Simulation summary

| compound | space group | system | method | remark | defect formation enthalpy with the Fermi energy at midgap [eV] |
|---|---|---|---|---|---|
| thallium bismuth telluride (TlBiTe₂) | R3̄m, #166 | lead-on-thallium substitution (PbTl), defect formation energy minimized over growth conditions | r2SCAN+rVV10 with HSE06 band edges | further charges may be stable | 0.13 |
| spinel ZnSc₂S₄ | - | aluminum-on-zinc substitution (AlZn), defect formation energy minimized over growth conditions | r2SCAN with HSE06 band edges | Its formation energy is below zero at every Fermi level, so either the crystal takes up this defect in bulk, or a competing phase that would limit it isn't listed | -1.04 |
| Bi₂TeS₂ | R3m, #160 | vacant tellurium site (VTe), defect formation energy minimized over growth conditions | r2SCAN+rVV10 with HSE06 band edges | further charges may be stable | 0.67 |
| LaAgOS | P4/nmm | O vacancy, in the growth that favours it most | r2SCAN with HSE06 band edges | further charges may be stable; The perfect crystal gains by a distortion that a defect or a carrier set off in another calculation, so it is probably unstable at 0 K, and these numbers are for the undistorted form | 1.62 |